Calculated properties

* hexagonal MoC(10$\bar{1}$0)/cubic InP(110) interface: r2SCAN+rVV10 (remark: this method failed a lab check: work of separation) ideal work of separation (W$_{sep}$) 1.82 J/m^2
* Cu2Zn(PO4)(OH)3·2H2O (P21/c): r2SCAN+U magnetization M 0.00 μB per atom
* defect chalcopyrite CdGa$_2$Te$_4$: r2SCAN (remark: signs depend on the cell's orientation) NLO coefficient d14 92.6 pm/V, NLO coefficient d31 -22.3 pm/V
* ScAsS$_3$ (P2$_1$/m): r2SCAN+rVV10 formation energy -1.10 eV per atom